Simulation summary

## Ba1 Cl4 Pd1 (Pbcn, orthorhombic)
MACE-MPA-0 (machine-learned potential) results
unit cell volume (Z = 4): 703.4 Å³

## Al6 Ti2 Zr1 (P6/mmm, hexagonal)
MS0 results
conventional cell volume: 150.8 Å³
number of atoms in the cell: 9